Simulation summary

## Lu4SiGe3S4 in I-42m
r²SCAN results
density: 7.636 g/cm^3
average nearest-neighbour interatomic distance: 2.668 Å
cell length a: 5.208 Å
cell length c: 17.22 Å
average distance between Ge and its 4 nearest neighbours: 2.604 Å
average distance between Si and its 4 nearest neighbours: 2.604 Å